DFT results

With DFT-r2SCAN, we obtain for ZnWN2 (space group P63/mmc) (-2.25% biaxial strain in the (10-10) plane) an energy relative to the unstrained cell of 19.42 meV/atom and a mean in-plane stress, positive in tension of -14.41 GPa.